Computed values

According to r²SCAN, the neutral vanadium vacancy (Vac(V)) in columbite-type MgV2O6 (μ_V at the V-rich limit) has an energy of formation with atoms fixed at their unrelaxed positions of 16.99 eV and a net magnetic moment change Δμ of 1 Bohr magnetons. At the r²SCAN level, a neutral Ta vacancy in BaSrTa2O7 [Immm] (Ta-rich) shows an energy of formation with atoms fixed at their unrelaxed positions of 20.15 eV and a net magnetic moment change Δμ of 1 Bohr magnetons. At the r²SCAN level, the neutral tantalum vacancy (VTa) in Li2TaNbO6 [R3] (μ_Ta at the Ta-rich limit) shows an energy of formation with atoms fixed at their unrelaxed positions of 20.43 eV and a net magnetic moment change Δμ of 1 Bohr magnetons. According to r2SCAN+rVV10, the neutral sulfur vacancy (VS) in BaY2S4 [Pnma] (4c position, (x, y, z) = (0.48, 0.25, 0.28), sulfur-rich environment) has an energy of formation with atoms fixed at their unrelaxed positions of 5.15 eV. According to r²SCAN, the neutral scandium vacancy (VSc) in B2 ScRh [Pm-3m] (μ_Sc at the Sc-rich limit) has an energy of formation with atoms fixed at their unrelaxed positions of 3.76 eV and a net magnetic moment change Δμ of 0.0 Bohr magnetons. At the r2SCAN+rVV10 level, the neutral scandium vacancy (VSc) in Sc2TeSe2 [Immm] (μ_Sc at the Sc-rich limit) shows an energy of formation with atoms fixed at their unrelaxed positions of 6.70 eV. At the r2SCAN+rVV10 level, the neutral germanium vacancy (VGe) in GeAs2Te4 [R-3m] (μ_Ge at the Ge-rich limit) shows an energy of formation with atoms fixed at their unrelaxed positions of 0.24 eV and a net magnetic moment change Δμ of 0.0 Bohr magnetons. According to r2SCAN+rVV10, the neutral sulfur vacancy (VS) in Ta2NiS5 [Cmcm] (8f (0, 0.35, 0.05), under sulfur-rich growth conditions) has an energy of formation with atoms fixed at their unrelaxed positions of 3.49 eV.